Simulation summary

At the r²SCAN + SOC level, ordered CuGaSe₁.₅S₀.₅ (C2) (remark: The undoped crystal's own electrons and holes change the coefficient by 10 μV/K or more up to 10¹⁸ per cm³ at 900 K, and the second set's often at heavier doping and lower temperature too. Those values hang on the gap, and on giving electrons and holes the same relaxation time. r2SCAN usually makes a gap too narrow. HSE06 gives these bands a gap of 1.51 eV) shows an intrinsic S(600 K) along the σ_max axis of -372 uV/K, an intrinsic S(900 K) along the σ_max axis of -269 uV/K, an intrinsic S at T = 600 K along the principal axis with the second-largest σ of -510 uV/K, an intrinsic S at T = 900 K along the principal axis with the second-largest σ of -319 uV/K, an undoped Seebeck coefficient along the third-best conducting direction at 600 K of -456 uV/K and an undoped Seebeck coefficient along the third-best conducting direction at 900 K of -298 uV/K. At the r²SCAN + SOC level, In₂CaP₂ (R-3m) (remark: The undoped crystal's own electrons and holes change the coefficient by 10 μV/K or more up to 10¹⁸ per cm³ at 900 K, and the second set's often at heavier doping and lower temperature too. Those values hang on the gap, and on giving electrons and holes the same relaxation time. r2SCAN usually makes a gap too narrow. HSE06 gives these bands a gap of 1.12 eV) shows an intrinsic Seebeck coefficient along the a axis at 600 K of -337 uV/K, an intrinsic Seebeck coefficient along the a axis at 900 K of -257 uV/K, a Seebeck tensor component Scc at 600 K without doping of 301 uV/K and a Seebeck tensor component Scc at 900 K without doping of 251 uV/K. At the r²SCAN + SOC level, ZnMg₂N₂ (C2/m) (remark: The undoped crystal's own electrons and holes change the coefficient by 10 μV/K or more up to 10¹⁹ per cm³ at 900 K, and the second set's often at heavier doping and lower temperature too. Those values hang on the gap, and on giving electrons and holes the same relaxation time. r2SCAN usually makes a gap too narrow. HSE06 gives these bands a gap of 1.71 eV) shows a Seebeck coefficient α at 600 K without doping of -685 uV/K and a Seebeck coefficient α at 900 K without doping of -462 uV/K. According to r²SCAN + SOC, tetragonal TlSe (remark: The undoped crystal's own electrons and holes change the coefficient by 10 μV/K or more up to 10¹⁸ per cm³ at 300 K, up to 10¹⁹ at 600 K and up to 10²⁰ at 900 K, and the second set's often at heavier doping and lower temperature too. Those values, of which some even have their sign reversed, hang on the gap, and on giving electrons and holes the same relaxation time. r2SCAN usually makes a gap too narrow. HSE06 gives these bands a gap of 0.44 eV) has a Seebeck coefficient α at room temperature without doping of -142 uV/K, a Seebeck coefficient α at 600 K without doping of -113 uV/K and a Seebeck coefficient α at 900 K without doping of -107 uV/K. According to HSE06 + SOC, GaSiTe₃ (P-31m) has a Seebeck coefficient α at room temperature without doping of 79 uV/K, a Seebeck coefficient α at 600 K without doping of -37 uV/K and a Seebeck coefficient α at 900 K without doping of -94 uV/K. According to r²SCAN+U + SOC, NiMgO₃ (R-3) has a Seebeck coefficient α at 900 K without doping of 65 uV/K. At the r²SCAN + SOC level, RbCu2VS4 (Ama2) (remark: The undoped crystal's own electrons and holes change the coefficient by 10 μV/K or more up to 10¹⁸ per cm³ at 900 K, and the second set's often at heavier doping and lower temperature too. Those values hang on the gap, and on giving electrons and holes the same relaxation time. r2SCAN usually makes a gap too narrow) shows an intrinsic Seebeck coefficient along the a axis at 600 K of 1008 uV/K, an intrinsic Seebeck coefficient along the a axis at 900 K of 698 uV/K, a Seebeck tensor component Scc at 600 K without doping of 560 uV/K and a Seebeck tensor component Scc at 900 K without doping of 442 uV/K. According to HSE, KNdTe2 (R-3m) has a Seebeck coefficient α at 900 K without doping of -174 uV/K. At the r²SCAN + SOC level, BeCu₂SiSe₄ (I-42m) (remark: The undoped crystal's own electrons and holes change the coefficient by 10 μV/K or more up to 10¹⁸ per cm³ at 900 K, and the second set's often at heavier doping and lower temperature too. Those values hang on the gap, and on giving electrons and holes the same relaxation time. r2SCAN usually makes a gap too narrow. HSE06 gives these bands a gap of 1.63 eV) shows a Seebeck coefficient α at 600 K without doping of -290 uV/K and a Seebeck coefficient α at 900 K without doping of -216 uV/K. At the HSE06 + SOC level, spinel-type Al₂HgSe₄ shows a Seebeck coefficient α at 900 K without doping of -520 uV/K. According to r²SCAN + SOC, K₂GeAs₂ (Ibam) (remark: The undoped crystal's own electrons and holes change the coefficient by 10 μV/K or more up to 10¹⁸ per cm³ at 900 K, and the second set's often at heavier doping and lower temperature too. Those values hang on the gap, and on giving electrons and holes the same relaxation time. r2SCAN usually makes a gap too narrow. HSE06 gives these bands a gap of 1.58 eV) has a Seebeck coefficient α at 600 K without doping of -70 uV/K and a Seebeck coefficient α at 900 K without doping of -94 uV/K. According to r²SCAN + SOC, Cu3AsSe2S2 (Fmm2) (remark: The undoped crystal's own electrons and holes change the coefficient by 10 μV/K or more up to 10²¹ per cm³ at 300 K, up to 10²¹ at 600 K and up to 10²¹ at 900 K, and the second set's often at heavier doping and lower temperature too. Those values hang on the overlap, and on giving electrons and holes the same relaxation time. r2SCAN can close a real gap) has a Seebeck tensor component Scc at room temperature without doping of 48 uV/K, a Seebeck tensor component Scc at 600 K without doping of 82 uV/K and a Seebeck tensor component Scc at 900 K without doping of 102 uV/K. According to r²SCAN + SOC, Sr2CuGaO3S (P4/nmm) (remark: The undoped crystal's own electrons and holes change the coefficient by 10 μV/K or more up to 10¹⁸ per cm³ at 900 K, and the second set's often at heavier doping and lower temperature too. Those values hang on the gap, and on giving electrons and holes the same relaxation time. r2SCAN usually makes a gap too narrow. HSE06 gives these bands a gap of 2.05 eV) has an intrinsic Seebeck coefficient along the a axis at 600 K of -572 uV/K, an intrinsic Seebeck coefficient along the a axis at 900 K of -409 uV/K, a Seebeck tensor component Scc at 600 K without doping of -1035 uV/K and a Seebeck tensor component Scc at 900 K without doping of -692 uV/K. At the HSE06 + SOC level, RbSb₂Se₄ (P-1) shows an intrinsic S(900 K) along the σ_max axis of -285 uV/K, an intrinsic S at T = 900 K along the principal axis with the second-largest σ of 310 uV/K and an undoped Seebeck coefficient along the third-best conducting direction at 900 K of -129 uV/K. According to r²SCAN + SOC, PtAgF₅ (C2/c) (remark: The undoped crystal's own electrons and holes change the coefficient by 10 μV/K or more up to 10²⁰ per cm³ at 600 K and up to 10²¹ at 900 K, and the second set's often at heavier doping and lower temperature too. Those values, of which some even have their sign reversed, hang on the gap, and on giving electrons and holes the same relaxation time. r2SCAN usually makes a gap too narrow. HSE06 gives these bands a gap of 1.82 eV; The holes are so heavy that they may hop rather than move in bands, which the calculation assumes) has an intrinsic S(300 K) along the σ_max axis of -962 uV/K, an intrinsic S(600 K) along the σ_max axis of -562 uV/K, an intrinsic S(900 K) along the σ_max axis of -410 uV/K, an intrinsic S at room temperature along the principal axis with the second-largest σ of 934 uV/K, an intrinsic S at T = 600 K along the principal axis with the second-largest σ of 518 uV/K and an intrinsic S at T = 900 K along the principal axis with the second-largest σ of 369 uV/K. According to r²SCAN + SOC, PdRuZr₂Sb₂ (I-42d) (remark: The undoped crystal's own electrons and holes change the coefficient by 10 μV/K or more up to 10¹⁹ per cm³ at 900 K, and the second set's often at heavier doping and lower temperature too. Those values hang on the gap, and on giving electrons and holes the same relaxation time. HSE06 gives these bands a gap of 1.14 eV) has an intrinsic Seebeck coefficient along the a axis at 600 K of -79 uV/K, an intrinsic Seebeck coefficient along the a axis at 900 K of -85 uV/K, a Seebeck tensor component Scc at 600 K without doping of 115 uV/K and a Seebeck tensor component Scc at 900 K without doping of 46 uV/K. According to HSE06 + SOC, ZnSiP (C2/m) has an undoped Seebeck coefficient along the third-best conducting direction at room temperature of -6 uV/K, an undoped Seebeck coefficient along the third-best conducting direction at 600 K of -67 uV/K and an undoped Seebeck coefficient along the third-best conducting direction at 900 K of -172 uV/K. According to r²SCAN + SOC, Zr₂ZnBaN₄ (Cmcm) (remark: The undoped crystal's own electrons and holes change the coefficient by 10 μV/K or more up to 10¹⁹ per cm³ at 900 K, and the second set's often at heavier doping and lower temperature too. Those values hang on the gap, and on giving electrons and holes the same relaxation time. r2SCAN usually makes a gap too narrow. HSE06 gives these bands a gap of 1.49 eV) has an intrinsic Seebeck coefficient along the a axis at 600 K of -502 uV/K, an intrinsic Seebeck coefficient along the a axis at 900 K of -360 uV/K, an undoped b-axis Seebeck coefficient at 600 K of -529 uV/K, an undoped b-axis Seebeck coefficient at 900 K of -394 uV/K, a Seebeck tensor component Scc at 600 K without doping of -113 uV/K and a Seebeck tensor component Scc at 900 K without doping of -144 uV/K. At the r²SCAN + SOC level, BaSr3Bi4O12 (P1) (remark: The undoped crystal's own electrons and holes change the coefficient by 10 μV/K or more up to 10¹⁸ per cm³ at 600 K and up to 10¹⁹ at 900 K, and the second set's often at heavier doping and lower temperature too. Those values, of which some even have their sign reversed, hang on the gap, and on giving electrons and holes the same relaxation time. r2SCAN usually makes a gap too narrow. HSE06 gives these bands a gap of 0.96 eV) shows a Seebeck coefficient α at room temperature without doping of -378 uV/K, a Seebeck coefficient α at 600 K without doping of -184 uV/K and a Seebeck coefficient α at 900 K without doping of -140 uV/K. According to HSE06 + SOC, In₂SiTe₆ (C2/c) has an intrinsic S(600 K) along the σ_max axis of -896 uV/K, an intrinsic S(900 K) along the σ_max axis of -619 uV/K, an intrinsic S at T = 600 K along the principal axis with the second-largest σ of -9 uV/K, an intrinsic S at T = 900 K along the principal axis with the second-largest σ of 70 uV/K, an undoped Seebeck coefficient along the third-best conducting direction at 600 K of 211 uV/K and an undoped Seebeck coefficient along the third-best conducting direction at 900 K of 131 uV/K. According to r²SCAN + SOC, Ta₃YN₆ (P2₁/m) (remark: The undoped crystal's own electrons and holes change the coefficient by 10 μV/K or more up to 10¹⁹ per cm³ at 900 K, and the second set's often at heavier doping and lower temperature too. Those values hang on the gap, and on giving electrons and holes the same relaxation time. r2SCAN usually makes a gap too narrow. HSE06 gives these bands a gap of 1.29 eV) has a Seebeck coefficient α at 600 K without doping of -134 uV/K and a Seebeck coefficient α at 900 K without doping of -124 uV/K. At the r²SCAN + SOC level, Sn₃Sr₅ (I4/mcm) (remark: The undoped crystal's own electrons and holes change the coefficient by 10 μV/K or more up to 10²¹ per cm³ at 300 K, up to 10²¹ at 600 K and up to 10²¹ at 900 K, and the second set's often at heavier doping and lower temperature too. Those values, of which some even have their sign reversed, hang on the overlap, and on giving electrons and holes the same relaxation time. r2SCAN can close a real gap. HSE06 gives these bands no gap) shows an intrinsic Seebeck coefficient along the a axis at room temperature of -17 uV/K, an intrinsic Seebeck coefficient along the a axis at 600 K of -64 uV/K and an intrinsic Seebeck coefficient along the a axis at 900 K of -81 uV/K. At the r²SCAN + SOC level, ZrMgN₂ (R-3m) shows an intrinsic Seebeck coefficient along the a axis at 900 K of -444 uV/K and a Seebeck tensor component Scc at 900 K without doping of -289 uV/K. According to HSE06 + SOC, Ag2CdSiO4 (I-4) has an intrinsic Seebeck coefficient along the a axis at 600 K of -514 uV/K, an intrinsic Seebeck coefficient along the a axis at 900 K of -391 uV/K, a Seebeck tensor component Scc at 600 K without doping of -850 uV/K and a Seebeck tensor component Scc at 900 K without doping of -607 uV/K.